crystal & theory & remark & result \\
\hline
1L-HfSSe/1L-W0.75Mo0.25Te2 & HSE06 with r2SCAN's spin-orbit shift & unreliable, as it has next to no gap & theoretical energy gap of W0.75Mo0.25Te2 1.22 eV; theoretical energy gap of HfSSe 1.41 eV \\
1L-MoTe2/1L-WSe2 & HSE06 with r2SCAN's spin-orbit shift & - & theoretical energy gap of WSe2 1.72 eV; theoretical energy gap of MoTe2 1.37 eV \\
HfSe2 on HfS2 & HSE06 with r2SCAN's spin-orbit shift & - & theoretical energy gap of HfS2 2.01 eV; theoretical energy gap of HfSe2 1.13 eV \\
1L-PtS2/1L-WTeSe & HSE06 with r2SCAN's spin-orbit shift & - & theoretical energy gap of WTeSe 1.49 eV; theoretical energy gap of PtS2 2.62 eV \\